At the r2SCAN+U level, monoclinic Li3Al2VO6 [No. 12] shows a total spin moment of 0.00 μB/formula unit. At the DFT-r2SCAN level, tetragonal LuMnNO [No. 123] (remark: not the ground state) shows a magnetic moment of 4.92 μB/formula unit.